Task: estimate the r2SCAN meta-GGA result for LuNbO4 (C2/m).
Answer: vibrational entropy (50 K) 9.6 J/(mol K), vibrational entropy (100 K) 33.6 J/(mol K), vibrational entropy (200 K) 84.0 J/(mol K), vibrational entropy (298 K) 126.0 J/(mol K), vibrational entropy (600 K) 216.0 J/(mol K) and vibrational entropy (1000 K) 288.6 J/(mol K)

Task: estimate the r2SCAN meta-GGA result for ZrSrO3 (Pnma).
Answer: vibrational entropy (50 K) 8.0 J/(mol K), vibrational entropy (100 K) 30.5 J/(mol K), vibrational entropy (200 K) 77.0 J/(mol K), vibrational entropy (298 K) 115.0 J/(mol K), vibrational entropy (600 K) 193.0 J/(mol K) and vibrational entropy (1000 K) 254.5 J/(mol K)
Experimentally, it has a standard entropy of 27.5 cal/(mol K) (298 K).

Q: What does r2SCAN+U give for CoK4O4 (P42/nmc)?
A: The vibrational entropy (50 K) is 26.1 J/(mol K), the vibrational entropy (100 K) is 86.4 J/(mol K), the vibrational entropy (200 K) is 188.1 J/(mol K), the vibrational entropy (298 K) is 261.9 J/(mol K), the vibrational entropy (600 K) is 405.9 J/(mol K) and the vibrational entropy (1000 K) is 518.4 J/(mol K).

Task: estimate the r2SCAN meta-GGA result for Sr7Y6SF30 (R-3).
Answer: vibrational entropy (50 K) 79 J/(mol K), vibrational entropy (100 K) 299 J/(mol K), vibrational entropy (200 K) 766 J/(mol K), vibrational entropy (298 K) 1131 J/(mol K), vibrational entropy (600 K) 1848 J/(mol K) and vibrational entropy (1000 K) 2394 J/(mol K)